Simulation summary

Task: estimate the r²SCAN+rVV10 and r²SCAN result for BiIn2GaS6 [P21/m].
Answer: averaged LO-phonon energy E_LO 29 meV